First-principles data

The (113) facet of WGe2 (space group Pnma) was studied in r²SCAN, where its surface formation energy equals 1.87 J/m^2.
Within PBEsol, the (001) facet of YZrRu (space group Pnma) is found to have a surface formation energy of 1.42 J/m^2.
Within PBEsol, the (211) facet of Sr2Re2O9 (space group P4/nmm) (remark: perhaps lowered by a distortion) is found to have a surface formation energy of 0.40 J/m^2.
The (010) surface of Cd2GaAsS2 (space group Pmn21) was studied in r²SCAN+rVV10, where its surface formation energy equals 0.57 J/m^2.
The (001) facet of Li4SeO5 (space group C2/c) (15.5 Å film) was studied in HSE06, where its surface formation energy equals 0.61 J/m^2.
The (011) facet of YFe5Ga7 (space group Imm2) was studied in r²SCAN, where its surface formation energy equals 1.62 J/m^2.
Within HSE06, the (100) facet of Co3Ga (space group I4/mmm) (3.6 Å film) (remark: doubtful: it includes the strain energy of another functional's geometry) is found to have a surface formation energy of 1.55 J/m^2.
The (101) facet of SrIn4 (space group I4/mmm) (a half layer of Sr termination above In) was studied in r²SCAN, where its surface formation energy equals 0.55 J/m^2.
The (110) facet of CsCl-type CoSi (space group Pm-3m) was studied in r²SCAN, where its surface formation energy equals 1.02 J/m^2.
Within r²SCAN, the (112) facet of Ni2Be6Si (space group I41/amd) (no spin) is found to have a surface formation energy of 2.12 J/m^2.
Within r²SCAN, the (001) surface of Sr2IrO3 (space group Immm) is found to have a surface formation energy of 0.76 J/m^2.
The (210) facet of cubic HgTe was studied in r²SCAN+rVV10, where its surface formation energy equals 0.35 J/m^2.
The (20-21) surface of TaC (space group P63/mmc) was studied in r²SCAN, where its surface formation energy equals 2.61 J/m^2. Measurements on TaC (phase not stated) find a mean surface energy of 1.29 J/m² (1373 K).
Within r²SCAN, the (010) surface of HgScO2 (space group P2/m) is found to have a surface formation energy of 0.72 J/m^2.
Within HSE06, the (110) facet of LiC2HO2 (space group P-1) (8.9 Å film) is found to have a surface formation energy of 0.15 J/m^2.
Within r²SCAN+SOC, the (11-20) facet of RhZn2Ga (space group P63/mmc) (10.4 Å film) (remark: doubtful: it includes the strain energy of another functional's geometry) is found to have a surface formation energy of 1.26 J/m^2.
The (11-22) facet of CaAgTl (space group P-6m2) was studied in r²SCAN, where its surface formation energy equals 0.68 J/m^2.
Within r²SCAN, the (001) surface of CaMg4SnBi2 (space group Amm2) (remark: may be polar) is found to have a surface formation energy of 0.31 J/m^2.
Within r²SCAN, the (0001) facet of Pt2AlO2 (space group P-3m1) is found to have a surface formation energy of 1.00 J/m^2.
The (0001) facet of rhombohedral Bi2Te3 (space group R-3m) was studied in r²SCAN+rVV10, where its surface formation energy equals 0.15 J/m^2.
Within r²SCAN, the (01-12) facet of RbSbF6 (space group R-3) (F termination above F) is found to have a surface formation energy of 0.15 J/m^2.
The (0001) surface of Ca3Ni7B2 (space group R-3m) (no spin) was studied in r²SCAN, where its surface formation energy equals 1.33 J/m^2.
Within r²SCAN, the (010) facet of B33 ZrNi (no spin) is found to have a surface formation energy of 1.65 J/m^2.
Within r²SCAN, the (20-3) facet of K15Sc7Ir8O30 (space group Cm) is found to have a surface formation energy of 0.82 J/m^2.